Calculated properties

crystal & symmetry & theory & result \\
\hline
Sr6AlInO2 & Fm-3m & r2SCAN & cell volume 1118 Å³; number of formula units Z 4 \\
WMoSe₂Te₂ & P3m1, no. 156 & r2SCAN+D3(BJ) & cell volume 137.3 Å³; number of formula units Z 1; volume per atom 22.89 Å³ \\
AgNbO₃ & C2/m, no. 12 & PBEsol & cell volume (20 atoms) 323.7 Å³ \\
Co₈WO₄(SO₄)₇ & Cmm2, no. 35 & r2SCAN+U & volume of the unit cell (96 atoms) 1102 Å³; volume per atom 11.48 Å³ \\
fcc Cu & - & LDA & unit-cell volume (4 atoms) 43.32 Å³; volume per atom 10.83 Å³ \\
HfZrPt₄ & F4̄3m, no. 216 & PBEsol & cell volume V 407.6 Å³; number of formula units Z 4 \\
Mg₄AuAl & I422, no. 97 & r2SCAN & conventional cell volume (12 atoms) 242.4 Å³ \\
Ag₂HgO₄ & I4₁/a, no. 88 & r2SCAN & unit cell volume 359.0 Å³; number of atoms in the cell 28 \\